- Ba(OH)I·4H2O [P-1]: r2SCAN+rVV10 calculated VBM–CBM gap 4.10 eV
- ZrMgCu2O4 [C2/m], (111)-oriented surface: r2SCAN E_surf 0.78 J m-2
- In2Sr3O5F2 [I4/mmm]: r2SCAN E_f -2.76 eV atom⁻¹
- ReCs2O2S2 [C2/c]: r2SCAN+rVV10 mh* along b 7.3 mₑ, hole band mass in a direction inclined at 6° to [001] 10 mₑ, mh* (6° from a*) 35 mₑ
- GaZnSr [P63/mmc], (11-20)-oriented surface, 6.8-Å-thick slab: HISS+SOC (remark: doubtful: it includes the strain energy of another functional's geometry) E_surf 0.90 J m-2
- gamma-tellurium dioxide [P212121], Te_i center, in the growth environment that most promotes this defect: r2SCAN with HSE06 band edges formation energy in the +4 charge state with the Fermi level at the valence band maximum -4.83 eV, formation energy in the +3 charge state with the Fermi level at the valence band maximum -2.81 eV, formation energy in the +2 charge state with the Fermi level at the valence band maximum -1.62 eV, formation energy in the +1 charge state with the Fermi level at the valence band maximum 1.10 eV, formation energy in the 0 charge state with the Fermi level at the valence band maximum 3.19 eV, formation energy in the -1 charge state with the Fermi level at the valence band maximum 6.82 eV
- TaVO5 [P21/c], self-trapped hole: r2SCAN energy gain of the trapped state over the delocalized state 0.56 eV, energy level above the valence band maximum 1.59 eV, structural distortion energy ΔE_dist 1.03 eV, hopping activation energy Ea 0.07 eV
- Sc2PbTe4 [Cmcm]: r2SCAN+rVV10 energy above the convex hull 39 meV per atom, cohesive energy (E_coh) 4.21 eV atom⁻¹, density ρ 6.31 g/cm³, spin-orbit-corrected formation energy per atom -1.098 eV atom⁻¹
- Pm-3m YPd3(110) on Fd-3m ZnAl2O4(110): r2SCAN+rVV10 shortest nearest-neighbour distance across the interface 2.16 angstrom
- Cu2SbBr6 [C2/m]: r2SCAN+U+rVV10 DOS at EF with SOC 0.42 per eV per atom
- TiHfSe2Te2 [P3m1], P_Te center (site 2 of 4), on 1 of 12 sublattice sites: r2SCAN+D3(BJ)-ATM energy of substitution 0.96 eV
- CaBa8B6N12 [Pm-3m]: r2SCAN Vzz(Ba) -10.1 ×10²¹ V/m², barium electric field gradient (EFG) asymmetry parameter 0.00, magnitude of e²qQ/h at the Ba site 57.6 MHz, Ba NQR frequency ν_NQR (highest line) 28.8 MHz, Vzz(Ca) 0.00 ×10²¹ V/m²